First-principles data

Ta3Ru5B2 [P4/mbm]
functional: r2SCAN meta-GGA
E_above_hull: 0.0 meV per atom
atomisation energy per atom: 7.36 eV atom⁻¹
DOS at the Fermi level: 0.12 per eV per atom
Sommerfeld constant without mass enhancement: 2.9 mJ/(mol K²)
crystal density: 13.44 g/cm3
ΔHf (incl. SOC): -0.585 eV atom⁻¹

η-W4Ni2C
functional: r2SCAN meta-GGA
E_above_hull: 2 meV per atom
atomisation energy per atom: 7.04 eV atom⁻¹
DOS at the Fermi level: 0.53 per eV per atom
Sommerfeld constant without mass enhancement: 8.68 mJ/(mol K²)
crystal density: 16.15 g/cm3
ΔHf (incl. SOC): -0.061 eV atom⁻¹